Ge3Sb16Se30 in P3m1 was studied in r²SCAN+rVV10, where its computed band gap Eg equals 0.56 eV.